1. CsNaRe2O8 [P-3m1, No. 164]: DFT-r2SCAN electron density-of-states effective mass 19 m₀, effective conduction band density of states (300 K) 2e+21 cm^-3, ΔE to next CB 0.00 eV, effective hole mass 7.5 m₀, mdh* 8.3 m₀, Nv at 300 K 6e+20 cm^-3
2. FrPH4 [Cmcm, No. 63]: DFT-r2SCAN electron density-of-states effective mass 1.7 m₀, effective conduction band density of states (300 K) 5.6e+19 cm^-3, ΔE to next CB 0.39 eV, effective hole mass 1.0 m₀, mdh* 2.6 m₀, Nv at 300 K 1e+20 cm^-3
3. Rb2ZrSeS2 [Cmcm]: r²SCAN+rVV10 electron density-of-states effective mass 1.4 m₀, effective conduction band density of states (300 K) 4.3e+19 cm^-3, ΔE to next CB 0.98 eV, effective hole mass 0.92 m₀, mdh* 1.5 m₀, Nv at 300 K 4.4e+19 cm^-3
4. Tl2MnZr2Te6 [C2/m, No. 12]: r²SCAN+rVV10 electron density-of-states effective mass 2.4 m₀, effective conduction band density of states (300 K) 9.1e+19 cm^-3, separation between the lowest conduction band and the next one of the same spin 0.00 eV, effective hole mass 0.55 m₀, mdh* 1.1 m₀, Nv at 300 K 3e+19 cm^-3
5. Sn4TeS3 [Pmn21, No. 31]: r²SCAN+rVV10 electron density-of-states effective mass 1.2 m₀, effective conduction band density of states (300 K) 3.2e+19 cm^-3, ΔE to next CB 0.00 eV, effective hole mass 0.25 m₀, mdh* 1.4 m₀, Nv at 300 K 4.1e+19 cm^-3
6. RbCaZnBr5 [C2/c]: r²SCAN+rVV10 electron density-of-states effective mass 0.41 m₀, effective conduction band density of states (300 K) 6.6e+18 cm^-3, ΔE to next CB 0.72 eV, effective hole mass 2.8 m₀, mdh* 2.7 m₀, Nv at 300 K 1.1e+20 cm^-3
7. K6SnI8 [Fm-3m, No. 225]: r²SCAN+rVV10 electron density-of-states effective mass 1.8 m₀, effective conduction band density of states (300 K) 5.8e+19 cm^-3, ΔE to next CB 0.37 eV, effective hole mass 3.1 m₀, mdh* 7.7 m₀, Nv at 300 K 5.4e+20 cm^-3
8. ScInTeO6 [P-31c, No. 163]: DFT-r2SCAN electron density-of-states effective mass 0.37 m₀, effective conduction band density of states (300 K) 5.6e+18 cm^-3, ΔE to next CB 1.35 eV, effective hole mass 5.5 m₀, mdh* 17 m₀, Nv at 300 K 1.8e+21 cm^-3
9. RaCrTeO6 [C2, No. 5]: DFT-r2SCAN electron density-of-states effective mass 15 m₀, effective conduction band density of states (300 K) 1.5e+21 cm^-3, separation between the lowest conduction band and the next one of the same spin 1.31 eV, effective hole mass 6.6 m₀, mdh* 7.1 m₀, Nv at 300 K 4.8e+20 cm^-3
10. Ti2NbO6 [P-31m, No. 162]: r²SCAN+U electron density-of-states effective mass 2.1 m₀, effective conduction band density of states (300 K) 7.9e+19 cm^-3, separation between the lowest conduction band and the next one of the same spin 0.22 eV, effective hole mass 3.7 m₀, mdh* 6.5 m₀, Nv at 300 K 4.1e+20 cm^-3
11. Sr2(OH)2ICl [P3m1, No. 156]: DFT-r2SCAN electron density-of-states effective mass 0.42 m₀, effective conduction band density of states (300 K) 6.9e+18 cm^-3, ΔE to next CB 1.24 eV, effective hole mass 1.6 m₀, mdh* 4.0 m₀, Nv at 300 K 2e+20 cm^-3
12. Ho2CuB4O10 [P21/c, No. 14]: DFT-r2SCAN electron density-of-states effective mass 10 m₀, effective conduction band density of states (300 K) 8.4e+20 cm^-3, separation between the lowest conduction band and the next one of the same spin 0.00 eV, energy of the opposite-spin conduction band minimum above the CBM 3.59 eV, effective hole mass 35 m₀, mdh* 13 m₀
13. K4OsO4 [I4/m, No. 87]: DFT-r2SCAN electron density-of-states effective mass 21 m₀, effective conduction band density of states (300 K) 2.4e+21 cm^-3, separation between the lowest conduction band and the next one of the same spin 0.56 eV, mdh* 35 m₀, Nv at 300 K 5.3e+21 cm^-3, splitting between the top valence band and the next same-spin band 0.00 eV
14. Ba(SH)I [P63mc, No. 186]: r²SCAN+rVV10 electron density-of-states effective mass 1.7 m₀, effective conduction band density of states (300 K) 5.8e+19 cm^-3, ΔE to next CB 0.78 eV, effective hole mass 3.9 m₀, mdh* 13 m₀, Nv at 300 K 1.2e+21 cm^-3
15. Cs4Pb3Cl10 [I4/mmm, No. 139]: r²SCAN+rVV10 electron density-of-states effective mass 0.90 m₀, effective conduction band density of states (300 K) 2.1e+19 cm^-3, ΔE to next CB 0.00 eV, effective hole mass 0.36 m₀, mdh* 0.63 m₀, Nv at 300 K 1.3e+19 cm^-3
16. Sr3MgH8 [P63mc]: DFT-r2SCAN electron density-of-states effective mass 1.7 m₀, effective conduction band density of states (300 K) 5.8e+19 cm^-3, ΔE to next CB 0.00 eV, effective hole mass 2.4 m₀, mdh* 3.9 m₀, Nv at 300 K 1.9e+20 cm^-3
17. CsAgIn2Cl8 [R-3, No. 148]: r²SCAN+rVV10 electron density-of-states effective mass 0.50 m₀, effective conduction band density of states (300 K) 8.8e+18 cm^-3, ΔE to next CB 0.80 eV, effective hole mass 16 m₀, mdh* 19 m₀, Nv at 300 K 2e+21 cm^-3
18. Ba3SrNb2O9 [P-3m1, No. 164]: DFT-r2SCAN electron density-of-states effective mass 2.5 m₀, effective conduction band density of states (300 K) 9.9e+19 cm^-3, ΔE to next CB 0.03 eV, effective hole mass 3.4 m₀, mdh* 4.5 m₀, Nv at 300 K 2.4e+20 cm^-3
19. C30H34N8O8 [P-1]: r²SCAN+rVV10 electron density-of-states effective mass 11 m₀, effective conduction band density of states (300 K) 9.4e+20 cm^-3, ΔE to next CB 0.01 eV, effective hole mass 20 m₀, mdh* 13 m₀, Nv at 300 K 1.1e+21 cm^-3
20. barium tin oxide [Pnma, No. 62]: DFT-r2SCAN electron density-of-states effective mass 0.44 m₀, effective conduction band density of states (300 K) 7.2e+18 cm^-3, ΔE to next CB 0.75 eV, effective hole mass 3.8 m₀, mdh* 9.2 m₀, Nv at 300 K 7.1e+20 cm^-3
21. BaFe4O7 [P63/m, No. 176]: r²SCAN+U electron density-of-states effective mass 8.1 m₀, effective conduction band density of states (300 K) 5.8e+20 cm^-3, separation between the lowest conduction band and the next one of the same spin 0.03 eV, effective hole mass 2.0 m₀, mdh* 4.0 m₀, Nv at 300 K 2e+20 cm^-3
22. NaBaGaS3 [Pnma, No. 62]: DFT-r2SCAN electron density-of-states effective mass 0.67 m₀, effective conduction band density of states (300 K) 1.4e+19 cm^-3, ΔE to next CB 0.01 eV, effective hole mass 0.83 m₀, mdh* 2.4 m₀, Nv at 300 K 9.5e+19 cm^-3
23. Bi2SeCl2 [C2/m, No. 12]: r²SCAN+rVV10 electron density-of-states effective mass 1.0 m₀, effective conduction band density of states (300 K) 2.7e+19 cm^-3, ΔE to next CB 0.50 eV, effective hole mass 0.85 m₀, mdh* 1.0 m₀, Nv at 300 K 2.6e+19 cm^-3
24. SrCaH2Cl2 [P4mm, No. 99]: DFT-r2SCAN electron density-of-states effective mass 0.61 m₀, effective conduction band density of states (300 K) 1.2e+19 cm^-3, ΔE to next CB 0.89 eV, effective hole mass 7.2 m₀, mdh* 11 m₀, Nv at 300 K 9e+20 cm^-3